DFT results

formula & symmetry & system & method & result \\
\hline
Cr2MnFeN & P4/mmm & - & DFT (r2SCAN) & shortest Fe–N distance 1.93 Å; shortest Cr–N distance 1.94 Å; shortest Cr–Mn distance 2.73 Å \\
Ba$_2$SrAg & Cmcm, No. 63 & - & DFT (r2SCAN) & formation energy per atom -0.13 eV/atom \\
La3Pd5Si & Imma & (011) surface, ending in La over 2 Pd & DFT (r2SCAN) & work function Φ 3.15 eV \\
MoSeS/PtTeS heterobilayer & - & - & HSE06 with r2SCAN's spin-orbit shift & computed band gap of PtTeS 1.23 eV; computed band gap of MoSeS 1.94 eV \\